Ba9Ge4O (I4/m), +0.5% uniaxial strain along [001] by PBEsol → volume 35.0 Å³/atom
Ag1 Au1 Pd1 (I4mm) by r²SCAN → density of states within about 0.2 eV of the Fermi level 0.366 states/eV per atom, mean Fermi velocity 8.471 10⁵ m/s, Drude plasma energy (mean over directions) 7.093 eV, Drude plasma energy (in the basal plane) 7.304 eV, Drude plasma energy (along c) 6.654 eV, resistivity times mean free path, ρλ (mean over directions) 9.720 10⁻¹⁶ Ω m²